DFT results

At the PET-OMat-S (machine-learned potential) level, tetragonal IrPd5Si3 (space group No. 119) shows a c44 of 44.63 GPa, a ν (Hill average) of 0.348, a longitudinal wave speed c_L in a polycrystal of 4.993 km s⁻¹, an isotropic aggregate V_S of 2.409 km s⁻¹ and an elastic Debye temperature θ_D of 323.4 K.
At the r2SCAN level, cubic Co10GaB3 (space group No. 225) shows a volume magnetization μ_0M of 1.06 T and a spin polarization at E_F of -68 %.
According to r2SCAN with HSE06 band edges, Ca5Ag3/diamond(001) (remark: this method failed its lab check) has an n-SBH of 4.31 eV and a p-SBH of 0.98 eV.
At the r2SCAN level, tetragonal CaIr2Ga2 (space group No. 139) shows an interband contribution to ε_2 at 0.5 eV of 53, an interband contribution to ε_2 at 0.75 eV of 27, an interband contribution to ε_2 at 1 eV of 16, an interband contribution to ε_2 at 1.25 eV of 16, an interband contribution to ε_2 at 1.5 eV of 20 and an interband contribution to ε_2 at 2 eV of 28.
According to r2SCAN, tetragonal VFe3Ir12 (space group No. 123) has an electronic density of states at the Fermi level N(E_F) of 0.83 per eV per atom.
At the HSE12s level, the (11-20) surface of Hf2Ni3CuAl2 (space group P3m1) (10.2 Å film) shows an electronic density of states near the Fermi level (within about 0.2 eV) of 0.517 states/eV per atom.
At the r2SCAN level, orthorhombic La4MgAg3 (space group No. 47) shows a Fermi-level DOS projected onto La 5d orbitals (per eV per La atom) of 1.23, a Fermi-level DOS projected onto La 4f orbitals (per eV per La atom) of 0.11 and a Fermi-level DOS projected onto Ag 4d orbitals (per eV per Ag atom) of 0.078.
At the r2SCAN level, rhombohedral Li2CaHgCl6 (space group No. 146) shows a minimum Li–Cl interatomic distance of 2.47 Å, a minimum Hg–Cl interatomic distance of 2.61 Å and a minimum Ca–Cl interatomic distance of 2.70 Å.
At the r2SCAN + spin-orbit coupling level, holes in trigonal LaPdSbO6 (space group No. 149) shows a S at carrier concentration 1e+18 cm⁻³ and T = 600 K of 825 uV/K, a S at carrier concentration 1e+19 cm⁻³ and T = 600 K of 626 uV/K, a S at carrier concentration 1e+20 cm⁻³ and T = 600 K of 428 uV/K and a S at carrier concentration 1e+21 cm⁻³ and T = 600 K of 231 uV/K.
According to HSE06, orthorhombic Zr(SeO4)2 (space group No. 62) has a calculated direct gap E_g^dir of 4.88 eV and a calculated SOC-corrected band gap of 4.88 eV.
At the r2SCAN+rVV10 level, orthorhombic Pd2S3 (space group No. 59) shows a D_calc of 4.84 g/cm³, an energy relative to competing phases of 88 meV/atom and a cohesive energy of 3.91 eV/atom.
According to HSE06, a chemically disordered alloy of LaSc0.625V0.375O3 (space group No. 62) has a calculated band gap E_g of 2.88 eV.
At the r2SCAN+rVV10 shifted to the HSE06 gap level, rhombohedral Rb3Pm3ZrS8 (space group No. 166) shows a refractive index perpendicular to the c axis at 589 nm of 2.42 and a refractive index n_c at 589 nm of 2.21.
According to r2SCAN, orthorhombic LaMo2B6 (space group No. 71) has an interband contribution to ε_2 at 0.5 eV of 51, an interband contribution to ε_2 at 0.75 eV of 47, an interband contribution to ε_2 at 1 eV of 41, an interband contribution to ε_2 at 1.25 eV of 34, an interband contribution to ε_2 at 1.5 eV of 26 and an interband contribution to ε_2 at 2 eV of 15.
According to r2SCAN+rVV10, tetragonal TiAlN2(001) [rock salt (100)] on hexagonal MnAs(10-10) has a work of separation (WoS) of 1.97 J/m2, a minimum atom–atom distance between film and substrate of 2.56 Å and a junction contact potential of -3.25 eV.
At the r2SCAN level, monoclinic MgPdF5 (space group No. 8) shows a calculated band gap E_g of 0.35 eV.
At the r2SCAN level, tetragonal YScSn (space group No. 139) shows a minimum Sc–Sn interatomic distance of 3.06 Å and a minimum Y–Sn interatomic distance of 3.17 Å.
According to r2SCAN, rhombohedral Ta2Cr3Si (space group No. 166) has a B_0 of 255 GPa.
At the r2SCAN level, tetragonal Ca2Cu3ZnAl4 (space group No. 115) shows an absolute value of the nuclear quadrupole coupling constant of zinc of 3.71 MHz and a position of the highest-frequency peak in the zinc NQR spectrum of 1.11 MHz.
At the r2SCAN level, orthorhombic La3Pd2Al9 (space group No. 71) shows a ratio of absorption cross-section to particle volume for a small sphere suspended in water at wavelengths of 400 to 700 nm of 14 μm²/μm³ and a ratio of absorption cross-section to particle volume for a small sphere suspended in water at wavelengths of 700 to 1350 nm of 3.9 μm²/μm³.
At the r2SCAN+rVV10 with HSE06 band edges level, Li on the Mg site in tetragonal Cu2MgSnTe4 (space group No. 121) (in the growth that favours it most) shows a defect formation enthalpy with the Fermi energy at midgap of 0.02 eV.
According to r2SCAN + spin-orbit coupling, trigonal Ac2SnCl2 (space group No. 164) has a valence-band spin splitting Δ_v of 0.00 meV, a valence-band spin-splitting constant of 0.00 eV Å, a SOC-induced conduction-band spin splitting of 0.00 meV and a conduction-band spin-splitting coefficient α of 0.00 eV Å.
According to r2SCAN, tetragonal Ni2Ir (space group No. 139) has a magnetic moment per atom of 0.76 μB/atom.
According to r2SCAN+rVV10, orthorhombic Pt3Ge2(001) on orthorhombic Cu3AsS4(010) has a minimum atom–atom distance between film and substrate of 2.16 Å and a potential step due to the interface dipole of -0.244 eV.
At the rVV10 level, rhombohedral La2SnBr2 (space group No. 166) (+1% biaxial strain in the (0001) plane) shows a strain energy per atom of 1.324 meV/atom and a mean in-plane stress (negative in compression) of 0.587 GPa.
According to r2SCAN+rVV10, tetragonal TaRu(101) on cubic MgO(100) has a minimum atom–atom distance between film and substrate of 2.25 Å and a potential step due to the interface dipole of 2.73 eV.
At the r2SCAN+rVV10 level, monoclinic CsLaTiS4 (space group No. 11) shows a ΔE_f of -1.94 eV/atom.
At the HSE06 level, monoclinic In3Se2S2 (space group No. 12) (-4.5% biaxial strain in the (001) plane, other dimensions held) shows an electronic density of states near the Fermi level (within about 0.2 eV) of 0.162 states/eV per atom, a strain energy per atom of 41.26 meV/atom and a mean in-plane stress (negative in compression) of -6.888 GPa.
According to r2SCAN, P substituting for Si at the Mo(110)/4H-SiC(0001) interface (1.22×10¹⁴ per cm²) (remark: the reference site may not be converged; a lone dopant may differ; an idealized interface; this method failed its lab check on Si and Ge) has a segregation energy referenced to the 4H-SiC interior (negative favours the interface) of -1.92 eV.
According to r2SCAN+U, tetragonal LaNiO3 (space group No. 140) has an average interband ε₂ between 800 and 2500 nm of 6.1.
At the r2SCAN level, a neutral Sr vacancy defect in trigonal Sr9Sn3O2 (space group No. 164) (site 6i at 0.17 0.83 0.33, Sr-rich) shows a formation energy before geometry optimization of 1.79 eV.
At the r2SCAN+SOC level, orthorhombic VPd2Cd (space group No. 65) shows an electronic density of states near the Fermi level (within about 0.4 eV) of 0.737 states/eV per atom.